DFT results

[r2SCAN+rVV10] In₄Se₃S (#186): volume of the conventional unit cell (16 atoms) = 459.2 Å³
[PET-MAD-S 1.6+D3(BJ) (machine-learned potential)] Li2HPS4 (P1): volume of the unit cell (Z = 1) = 146.2 Å³
[PBEsol] KHF2 (P63/mmc): conventional cell volume (Z = 2) = 136.0 Å³, volume per atom = 17.00 Å³
[r2SCAN+U] Co₃(BO₃)₂ kotoite: unit-cell volume = 209.9 Å³, number of atoms in the cell = 22, volume per atom = 9.540 Å³
[HSE06] BaGaAlO₄ (#5): unit cell volume (28 atoms) = 431.5 Å³
[r2SCAN+rVV10] Tl₂MoSe₄ (#5): cell volume (56 atoms) = 1533 Å³
[LC-ωPBE] Ag2ZnSnS4 (I-4): cell volume (16 atoms) = 358.6 Å³, volume per atom = 22.41 Å³
[PET-OMat-S (machine-learned potential)] TiTa₆W₅ (#71): unit cell volume = 411.8 Å³, number of formula units Z = 2, volume per atom = 17.16 Å³
[r2SCAN] Cu₄In₃AlO₈ (#10): unit cell volume = 204.2 Å³, number of atoms in the cell = 16
[PBE] CoNiO₂ (#227) (remark: doubtful): conventional cell volume = 567.0 Å³, number of formula units Z = 16
[PBEsol] Cs₂CuCl₃Br (#107): conventional cell volume = 419.8 Å³, number of formula units Z = 2
[r2SCAN+rVV10] Li₂BaSnS₄ (#121): unit cell volume = 377.1 Å³, number of atoms in the cell = 16
[LDA] Ti₂NbBi (#131): unit cell volume = 142.1 Å³, number of formula units Z = 2, volume per atom = 17.76 Å³
[PET-MAD-S 1.6 (machine-learned potential)] GeSi3 (P3m1): cell volume V = 83.11 Å³, number of formula units Z = 1, volume per atom = 20.78 Å³
[PBE] Y2Si3N4O3 (P-421m): volume of the unit cell = 288.3 Å³, number of formula units Z = 2
[HSE06] SrMgZn₂H₄F₄ (#65): unit cell volume (Z = 2) = 293.7 Å³, volume per atom = 12.24 Å³
[MACE-MPA-0 (machine-learned potential)] Cr₂Ta₂C₃ (#12): cell volume (Z = 2) = 148.0 Å³
[r2SCAN] Ba₂IrPdGe (#129): unit cell volume (10 atoms) = 292.0 Å³
[HSE06] Cu₄HfS₃ (#215): unit-cell volume (Z = 1) = 130.5 Å³
[r2SCAN] LiCaSbO₄ (#10): volume of the conventional unit cell (7 atoms) = 89.88 Å³, volume per atom = 12.84 Å³
[HSE06] orthorhombic Ag₃Sn: cell volume (Z = 2) = 152.6 Å³, volume per atom = 19.07 Å³
[r2SCAN] Sr₂YScPd₄Zn₄ (#12): unit-cell volume = 514.9 Å³, number of atoms in the cell = 24
[WC] C15 RbBi₂: volume of the unit cell (Z = 8) = 868.7 Å³
[PBEsol] CdRuAs2 (R3m): unit cell volume (hexagonal axes) = 276.4 Å³, number of formula units Z = 3, volume per atom = 23.04 Å³